Task: estimate the r2SCAN meta-GGA result for YCu5O4 (P2/c, no. 13).
Answer: cell volume 278.6 Å³ and number of formula units Z 2